Calculated properties

Cu(C₄H₄N₂)(SCN) (space group No. 4) by r²SCAN+rVV10 => electrons per atom (filled shells, Cu 3d) 9.7, band centre from the valence band top (filled shells, Cu 3d) -1.51 eV, electrons per atom (filled shells, C 2p) 2.5, band centre from the valence band top (filled shells, C 2p) -6.19 eV, electrons per atom (filled shells, N 2p) 3.2, band centre from the valence band top (filled shells, N 2p) -5.40 eV
Cd₄HgTe₆Zn (space group No. 8), neutral Zn-on-Cd antisite defect (ZnCd) (site 2 of 4), supercell size: 36 atoms by HSEsol => calculated widest gap near the Fermi level 1.134 eV, calculated gap between filled and empty levels 1.134 eV
C₄H₁₂CoO₉ (space group No. 9) by HSE06 => sizes of the largest moments within atomic spheres (Co) 2.65 μB
Ga₆NbTi (space group No. 123) by r²SCAN => density 7.463 g/cm³, mean distance to the nearest neighbour 2.666 Å, lattice constant a 3.771 Å, lattice constant c 8.750 Å, mean distance from the Ga site to its 12 nearest neighbours 2.814 Å
Fe2TeSe (space group P4mm) by r²SCAN+rVV10 => net magnetic moment 0.00 μB/atom
As₄Cu₈Sr (space group No. 87) by r²SCAN => absorption of a small sphere in water (400 to 700 nm) 14 μm²/μm³, absorption of a small sphere in water (700 to 1350 nm) 7.7 μm²/μm³
AsMn₂ (space group No. 129) by r²SCAN => percent change of axes for 1 percent of volume (a) 0.42, percent change of axes for 1 percent of volume (c) 0.15
α-GeSe (space group Pnma), O substituting for Se, 1 in 16 by optB86b-vdW (remark: doubtful: it includes the strain energy of another functional's geometry) => substitution energy -1.46 eV
AsBa₇S₅ (space group No. 63) by r²SCAN+rVV10 => magnetisation 0.024 T, spin polarisation at Fermi level 45 %
CsFO₇P₂Si (space group No. 4), evaluated at temperature T = 300 K by r²SCAN => median speed (heat carriers along the best direction) 2.0 km/s, median lifetime (heat carriers along the best direction) 1.6 ps
ordered In₀.₅Al₀.₅S (space group No. 140) by HSE06 => calculated band gap 0.00 eV
ordered Ba₀.₅Sr₀.₅F₂ (space group No. 123) by r²SCAN => formation energy -4.20 eV/atom
F₉Ga₂In (space group No. 150) by r²SCAN shifted to the HSE06 gap => onset of direct absorption at 1 per μm 7.24 eV, calculated onset above band gap 0.33 eV, onset of direct absorption at 10 per μm 7.72 eV, direct absorption at 589 nm 0.00 per μm, efficiency of an ideal solar cell 0.5 μm thick by direct absorption 0.0 %
Na₂NiO₆Os (space group No. 14) by HSE06 => sizes of the largest moments within atomic spheres (Ni) 1.71 μB
CePm₃S₈Tl₄ (space group No. 166) by r²SCAN+rVV10 shifted to the HSE06 gap => refractive index at long wavelengths 2.41, electronic permittivity 5.83, refractive index at 589 nm 2.53, birefringence at long wavelengths 0.023, birefringence at 589 nm 0.022, onset of direct absorption at 1 per μm 4.07 eV
AgHfRbTe₃ (space group No. 11) by HSE06 => calculated band gap 0.74 eV
HfO₄Pt (space group No. 12) by rev-vdW-DF2 => hole mass (harmonic mean over directions) 1.701 m_e, energy relative to the I41md structure 163.4 meV/atom
B₅CoTa₃ (space group No. 155) by r²SCAN => strain at the best match to ZnO(0001) that keeps its symmetry 0.90 %, smallest cell that fits ZnO(0001) within 2% 27 Å², strain at the best simple match to ZnO(0001) that keeps its symmetry 0.90 %, strain at the best simple match to ZnO(0001) 0.90 %
Zn2HfTiN4 (space group P2/m) by HSE06 => calculated band gap 1.84 eV
Ca₂Ge₂Se₃Te (space group No. 6) by r²SCAN => mean electronic relative permittivity 9.646, long-wavelength refractive index (mean over directions) 3.106
β-Al1.25Ga0.75O3/β-Al1.5In0.25Ga0.25O3 on β-Al1.5Ga0.5O3(−201) by a dielectric-dependent hybrid with spin–orbit coupling (remark: this method failed a lab check: barrier for holes) => hole barrier from the first layer into the second -0.221 eV
BaCo₂GdO₅ (space group No. 123) by HSE06 => calculated band gap 0.00 eV
HgIn₂Te₄ (space group No. 121), using the r2SCAN-rVV10 relaxed structure by QSGW with the vertex => calculated band gap 1.43 eV; vs observed: band gap = 0.9 eV (defect stannite, single crystal, 300 K, direct, E perpendicular to c, electroreflectance)
amorphous Al62Y31La7 oxide by r²SCAN+rVV10 (remark: a learned potential made the glass) => Cahill-Pohl minimum thermal conductivity at 300 K 1.1 W/(m K), Cahill-Pohl minimum thermal conductivity at high temperature 1.4 W/(m K), longitudinal speed of sound 6.34 km/s, transverse speed of sound 3.39 km/s
Sr3CoIrO6 (space group C2/c) by r²SCAN+U => highest mode slope 4.2 cm-1/GPa, highest mode Gruneisen parameter 0.76, least Gruneisen parameter of modes from 50 cm-1 0.6, bulk modulus 118 GPa
Mg11Mn2O13 (space group Immm) by HSE06 => largest atomic moment 4.16 μB, magnetisation 0.00 T, lead of parallel spins over the best other order -59 meV per magnetic atom
Cl₄Cs₂O₂Re (space group No. 139) by r²SCAN+rVV10 => electron mass (in the ab plane) 9.7 m_e
AgHg₂InTe₄ (space group No. 121), evaluated at temperature T = 300 K by r²SCAN+rVV10 => lattice thermal conductivity (a) 0.68 W/(m K), lattice thermal conductivity (b) 0.68 W/(m K), lattice thermal conductivity (c) 0.55 W/(m K)
MgCm₂IrO₆ (space group No. 14) by r²SCAN => plasma frequency 0.36 eV, rms Fermi velocity 0.81 ×10⁵ m/s, resistivity times mean free path 345 ×10⁻¹⁶ Ω m², lowest plasma frequency 0.26 eV, highest plasma frequency 0.47 eV, resistivity times mean free path along best axis 226 ×10⁻¹⁶ Ω m²
P3̄m1 BaMg₂Sb₂ (0001) on a F4̄3m InAs (110) substrate by r²SCAN+rVV10 => work of separation 0.70 J/m², shortest distance across 2.55 Å, interface dipole -0.70 eV
PdTe2 (space group Pa-3) by r²SCAN => reflectance (450 nm) 49 %, reflectance (550 nm) 55 %, reflectance (633 nm) 60 %, reflectance (650 nm) 61 %
Ag₂CdSiTe₄ (space group No. 121) by HSE06 => calculated least direct gap 1.10 eV, calculated band gap with spin-orbit coupling 0.87 eV, density 5.68 g/cm³, energy above competing phases -4 meV/atom